* Ni2FeNbO6 [R3]: r2SCAN+U unit cell volume (hexagonal axes, Z = 3) 314.1 Å³
* Ca4La4Sb3As [Amm2]: r2SCAN meta-GGA unit cell volume 745.7 Å³, number of formula units Z 2
* MoRu3Si2 [P4/mmm]: DFT-LDA unit-cell volume (Z = 1) 76.86 Å³
* copper peroxide [P42/mnm, No. 136]: DFT-LDA conventional cell volume (6 atoms) 54.81 Å³
* NiCoFe2Pd [P4mm, No. 99]: EAM (force field) unit cell volume 120.8 Å³, number of formula units Z 2
* NbTaZr2Ac2O12 [P2, No. 3]: PBE0 volume of the unit cell 270.7 Å³, number of formula units Z 1
* HfZr3O8 [Amm2, No. 38]: DFT (PBEsol) cell volume V 264.5 Å³, number of formula units Z 2, volume per atom 11.02 Å³
* HgSc2SeTe3 [P1]: DFT (PBEsol) unit cell volume (7 atoms) 232.1 Å³
* Zn4Cd3SSe6 [Cm, No. 8]: r2SCAN meta-GGA unit cell volume 691.3 Å³, number of formula units Z 2, volume per atom 24.69 Å³
* gray As [R-3m]: rev-vdW-DF2 volume of the unit cell (hexagonal axes, 6 atoms) 133.3 Å³, volume per atom 22.21 Å³
* InGaSb2 [P3m1]: LAK volume of the conventional unit cell 136.4 Å³, number of formula units Z 1
* Er3PrLi4Te8 [R-3m, No. 166]: r2SCAN+rVV10 unit cell volume (hexagonal axes) 1370 Å³, number of atoms in the cell 48
* WTaHf3Si3N [P-31m, No. 162]: r2SCAN meta-GGA cell volume 270.2 Å³, number of atoms in the cell 18
* Sc3InN4 [R3m, No. 160]: r2SCAN meta-GGA unit cell volume (hexagonal axes) 355.6 Å³, number of formula units Z 3
* TaSi4C5 [Imm2, No. 44]: PET-MAD-S 1.6 (machine-learned potential) unit cell volume (20 atoms) 221.3 Å³
* inverse perovskite Ba3GeO [Pnma, No. 62]: DFT (PBEsol) unit-cell volume (20 atoms) 595.5 Å³
* TaNb3Ru4 [Imm2]: r2SCAN meta-GGA unit cell volume (16 atoms) 252.2 Å³
* Sn4GePb3 [Pmm2, No. 25]: r2SCAN meta-GGA unit cell volume (8 atoms) 288.3 Å³
* antifluorite sodium sulfide [Fm-3m, No. 225]: DFT (PBEsol) unit-cell volume 275.8 Å³, number of formula units Z 4
* Zr2TiSnO8 [I-4m2]: LDA+U unit cell volume 300.8 Å³, number of atoms in the cell 24
* C3H3NOS2 [P21/c, No. 14]: r2SCAN+rVV10 volume of the unit cell 512.0 Å³, number of atoms in the cell 40
* TiZr2Mg3N6 [C2/m, No. 12]: PET-OMAD-S (machine-learned potential) unit cell volume 258.9 Å³, number of atoms in the cell 24
* BiBr3 [Pnma]: r2SCAN+D4 conventional cell volume 518.4 Å³, number of atoms in the cell 16
* Ga22Pt4Rh7Li11 [C2/m, No. 12]: r2SCAN meta-GGA cell volume V 1214 Å³, number of atoms in the cell 88
* ZrPd3Al2 [P4/mmm]: r2SCAN meta-GGA cell volume V (Z = 1) 92.76 Å³
* Cu2NdPrO2S2 [P4mm, No. 99]: r2SCAN meta-GGA unit-cell volume 131.7 Å³, number of atoms in the cell 8
* Ni5Pt2Sb [Fmmm]: r2SCAN meta-GGA unit cell volume (32 atoms) 413.1 Å³
* NbSnBaN3 [P21/c, No. 14]: r2SCAN meta-GGA cell volume 469.7 Å³, number of formula units Z 4, volume per atom 19.57 Å³
* SnW3 [Pm-3n, No. 223]: HSE06 hybrid DFT unit cell volume 132.5 Å³, number of formula units Z 2, volume per atom 16.56 Å³
* zinc blende ZnS: r2SCAN+rVV10 conventional cell volume 154.9 Å³, number of atoms in the cell 8
* Ag3Cu2Mn3 [Immm, No. 71]: PET-OMat-S (machine-learned potential) volume of the conventional unit cell (16 atoms) 243.8 Å³
* Rb2AcYS4 [P2/m]: DFT (PBEsol) volume of the unit cell (8 atoms) 233.5 Å³